Simulation summary

compound  symmetry  method  result
Ga2AlAsTe3  Cm  r2SCAN+rVV10  constant-volume heat capacity at 50 K 65.8 J/(mol K); constant-volume heat capacity at 100 K 115.5 J/(mol K); constant-volume heat capacity at 200 K 153.3 J/(mol K); constant-volume heat capacity at 298 K 164.5 J/(mol K); constant-volume heat capacity at 600 K 172.2 J/(mol K); constant-volume heat capacity at 1000 K 173.6 J/(mol K)
BiTe2  C2/m  r2SCAN+rVV10  vib. entropy (50 K) 36.0 J/(mol K); vib. entropy (100 K) 75.6 J/(mol K); vib. entropy (200 K) 123.6 J/(mol K); vib. entropy (298 K) 152.7 J/(mol K); vib. entropy (600 K) 204.6 J/(mol K); vib. entropy (1000 K) 242.7 J/(mol K)
NbW2O6  P42/mnm  PBEsol+DMFT  γ 13.059 mJ/(mol K²)
Mg6AgSn  P-6m2  r²SCAN  E above hull 70 meV/atom; cohesive energy of the solid 2.15 eV atom⁻¹; DOS at the Fermi level 0.30 per eV per atom; unrenormalised electronic heat capacity coefficient 5.76 mJ/(mol K²); crystal density 3.67 g/cm^3; formation enthalpy with spin-orbit coupling -0.098 eV atom⁻¹
Au3Ge  I4/mmm  r²SCAN  E above hull 137 meV/atom; cohesive energy of the solid 3.40 eV atom⁻¹; DOS at the Fermi level 0.25 per eV per atom; unrenormalised electronic heat capacity coefficient 2.32 mJ/(mol K²); crystal density 15.55 g/cm^3; formation enthalpy with spin-orbit coupling 0.140 eV atom⁻¹
PdPtAu2Sn6  P21/c  r²SCAN  E above hull 59 meV/atom; cohesive energy of the solid 3.85 eV atom⁻¹; DOS at the Fermi level 0.32 per eV per atom; unrenormalised electronic heat capacity coefficient 7.6 mJ/(mol K²); crystal density 10.25 g/cm^3; formation enthalpy with spin-orbit coupling -0.228 eV atom⁻¹
NiZn2O4  Imma  PBEsol+DMFT  γ 15.064 mJ/(mol K²)
NiAg5  Cmmm  PBEsol+DMFT  γ 10.134 mJ/(mol K²)
Co2Pt5Ni3  C2/m  PBEsol+DMFT  γ 110.4 mJ/(mol K²)
Ba21Al40  P31m  r²SCAN  E above hull 0.0 meV/atom; cohesive energy of the solid 3.35 eV atom⁻¹; DOS at the Fermi level 0.39 per eV per atom; unrenormalised electronic heat capacity coefficient 55.5 mJ/(mol K²); crystal density 3.91 g/cm^3
YMnFeSi2  I-4m2  r²SCAN  E above hull 0.0 meV/atom; cohesive energy of the solid 4.88 eV atom⁻¹; DOS at the Fermi level 0.21 per eV per atom; unrenormalised electronic heat capacity coefficient 2.50 mJ/(mol K²); crystal density 5.34 g/cm^3
CmCl3  P63/m  r²SCAN  vib. entropy (50 K) 0.54 k_B per atom; vib. entropy (100 K) 1.54 k_B per atom; vib. entropy (200 K) 3.19 k_B per atom; vib. entropy (298 K) 4.29 k_B per atom; vib. entropy (600 K) 6.33 k_B per atom; vib. entropy (1000 K) 7.85 k_B per atom